GaAg₂KF₆ (space group P2₁/c, monoclinic) / r²SCAN / energy offset between the first and second valence bands 0.00 eV
Y₄TeSe₅ (space group C2/m, monoclinic) / r²SCAN+rVV10 / energy offset between the first and second valence bands 0.13 eV
Li₇N₂Cl (space group R-3m, rhombohedral) / r²SCAN / energy offset between the first and second valence bands 0.00 eV
C15H10N2S (space group P-1) / r²SCAN+rVV10 / energy offset between the first and second valence bands 0.03 eV
GaCs₅Br₆ (space group C2/m, monoclinic) / r²SCAN+rVV10 / energy offset between the first and second valence bands 0.74 eV
YOBr (space group R-3m) / r²SCAN+rVV10 / energy offset between the first and second valence bands 0.00 eV
C₁₆H₃₄N₆O₄S₂ (space group P-1, triclinic) / r²SCAN+rVV10 / energy offset between the first and second valence bands 0.11 eV
RhK₅O₄F₂ (space group Amm2, orthorhombic) / r²SCAN / energy offset between the first and second valence bands 0.01 eV
PbLa2Br2 (space group P-3m1) / r²SCAN+rVV10 / energy offset between the first and second valence bands 0.00 eV
MgCaSi₂P₄ (space group I-4, tetragonal) / r²SCAN / energy offset between the first and second valence bands 0.56 eV
CaSb₃O₁₃P₃ (space group P2₁/m, monoclinic) / r²SCAN / energy offset between the first and second valence bands 0.61 eV
Rb2PbCdF6 (space group Fm-3m) / r²SCAN / energy offset between the first and second valence bands 1.77 eV
Hf2ON2 (space group P1) / r²SCAN / energy offset between the first and second valence bands 0.05 eV
C18H20N2 (space group P21/c) / r²SCAN+rVV10 / energy offset between the first and second valence bands 0.00 eV
InB₅O₁₀H₂ (space group C2, monoclinic) / r²SCAN / energy offset between the first and second valence bands 0.07 eV
lanthanum sulfide (La₂S₃) (space group Pnma, orthorhombic) / r²SCAN+rVV10 / energy offset between the first and second valence bands 0.00 eV
Nb₃Cl₇ (space group Cmce, orthorhombic) / r²SCAN / energy offset between the first and second valence bands 0.00 eV
C16H11N5S2 (space group P-1) / r²SCAN+rVV10 / energy offset between the first and second valence bands 0.05 eV
Bi₂ScNaK₂ (space group Ibam, orthorhombic) / r²SCAN+rVV10 / energy offset between the first and second valence bands 0.63 eV
BiLa₃O₄Br₄ (space group Pmm2, orthorhombic) / r²SCAN+rVV10 / energy offset between the first and second valence bands 0.04 eV
K₂(H₂O₂)(C₂O₄) (space group C2/c, monoclinic) / r²SCAN / energy offset between the first and second valence bands 0.00 eV
KBC₄N₄ (space group I4₁/a, tetragonal) / r²SCAN / energy offset between the first and second valence bands 0.00 eV
RbKSb2S4 (space group C2) / r²SCAN+rVV10 / energy offset between the first and second valence bands 0.48 eV
NaPrSe₂O₈ (space group P-1, triclinic) / r²SCAN / energy offset between the first and second valence bands 0.06 eV
Na₃P₁₁ (space group Pbcn, orthorhombic) / r²SCAN / energy offset between the first and second valence bands 0.00 eV
Li₆SeBr₂Cl₂ (space group C2/m, monoclinic) / r²SCAN / energy offset between the first and second valence bands 0.05 eV
C₈H₈BrNO (space group P-1, triclinic) / r²SCAN+rVV10 / energy offset between the first and second valence bands 0.00 eV
AlCuSrS₃ (space group P2₁/m, monoclinic) / r²SCAN / energy offset between the first and second valence bands 0.48 eV
bismuth(III) carbonate (Bi₂(CO₃)₃) (space group I2₁3, cubic) / r²SCAN / energy offset between the first and second valence bands 0.03 eV
Zr2(AsO4)2(SO4) (space group Cc) / r²SCAN / energy offset between the first and second valence bands 0.02 eV
InLa₃Te₆ (space group Cmc2₁, orthorhombic) / r²SCAN+rVV10 / energy offset between the first and second valence bands 0.13 eV
AlYGeO₅ (space group Pbam, orthorhombic) / r²SCAN / energy offset between the first and second valence bands 0.00 eV